First-principles data

DFT-HSE06 predicts that C2SeSn4Te in P-6m2 has a unit-cell volume of 159.7 Å³ and a number of formula units Z of 1.

DFT-r2SCAN gives K4LiNb3O10 in Cm a volume of the conventional unit cell of 601.2 Å³ and a number of formula units Z of 2.